Computed values

At the r²SCAN level, LaB2O4Cl in P-1 (at 600 K) shows a median phonon group velocity (heat-carrying modes, minimum-κ direction) of 2.2 km s⁻¹ and a median relaxation time of heat-carrying phonons along the lowest-κ direction of 2.6 ps.